{"compound": "LaTeF", "space_group": "P4/nmm", "method": "PBEsol", "unit-cell volume [Å³]": 136.0, "number of formula units Z": 2}